First-principles data

crystal	space group	functional	result
Y3CoNi8	R-3m	r²SCAN	(ρλ)_max (worst transport axis) 22.5 ×10⁻¹⁶ Ω m²; spin polarization P of the electric current 28 %
film of bct Pa(110) on λ-LaBO3(011)	-	r²SCAN+rVV10	shortest interfacial contact distance 2.44 Å; interface dipole barrier 2.83 eV